Calculated properties

Compound  Space group  Case  Functional  Result
CuZn2MnS4  #121  -  r2SCAN meta-GGA  ΔE_hull 37 meV/atom; atomisation energy per atom 3.54 eV/atom; DOS at E_F 0.36 per eV per atom; bare Sommerfeld coefficient 6.72 mJ/(mol K²); D_calc 4.06 g/cm3
CaLa  P4/nmm  -  r2SCAN meta-GGA  ΔE_hull 14 meV/atom; atomisation energy per atom 2.99 eV/atom; DOS at E_F 1.02 per eV per atom; bare Sommerfeld coefficient 4.82 mJ/(mol K²); D_calc 3.62 g/cm3
Sc2PdZn  #123  -  PBEsol+DMFT  Sommerfeld coefficient γ 5.900 mJ/(mol K²)
NiZnAs  #129  (001)-oriented surface, film thickness 5.5 Å  PBEsol+DMFT  Sommerfeld coefficient γ 6.909 mJ/(mol K²)
WMo  #227  -  r2SCAN meta-GGA  isochoric molar heat capacity at 50 K 9.4 J/(mol K); isochoric molar heat capacity at 100 K 29.2 J/(mol K); isochoric molar heat capacity at 200 K 43.0 J/(mol K); isochoric molar heat capacity at 298 K 46.6 J/(mol K); isochoric molar heat capacity at 600 K 49.0 J/(mol K); isochoric molar heat capacity at 1000 K 49.6 J/(mol K)
SrMgZn3  P42/mmc  -  r2SCAN meta-GGA  ΔE_hull 35 meV/atom; atomisation energy per atom 1.77 eV/atom; DOS at E_F 0.56 per eV per atom; bare Sommerfeld coefficient 6.60 mJ/(mol K²); D_calc 4.69 g/cm3
SrLaCuTe2Se  #63  -  r2SCAN+rVV10  lattice vibrational entropy at 50 K 44.4 J/(mol K); lattice vibrational entropy at 100 K 114.6 J/(mol K); lattice vibrational entropy at 200 K 207.6 J/(mol K); lattice vibrational entropy at 298 K 265.2 J/(mol K); lattice vibrational entropy at 600 K 368.4 J/(mol K); lattice vibrational entropy at 1000 K 444.6 J/(mol K)
Mg2LaRh  #63  -  PBEsol+DMFT  Sommerfeld coefficient γ 5.512 mJ/(mol K²)
LaFeSi2  #63  -  r2SCAN meta-GGA  isochoric molar heat capacity at 50 K 20.0 J/(mol K); isochoric molar heat capacity at 100 K 51.6 J/(mol K); isochoric molar heat capacity at 200 K 80.8 J/(mol K); isochoric molar heat capacity at 298 K 90.4 J/(mol K); isochoric molar heat capacity at 600 K 97.2 J/(mol K); isochoric molar heat capacity at 1000 K 98.8 J/(mol K)
Zr4RhFe  #97  -  PBEsol+DMFT  Sommerfeld coefficient γ 15.450 mJ/(mol K²)
Ta2Hf3CrN6  #12  -  PBEsol+DMFT  Sommerfeld coefficient γ 9.78 mJ/(mol K²)
AgCo4Ni3  #12  -  PBEsol+DMFT  Sommerfeld coefficient γ 190.32 mJ/(mol K²)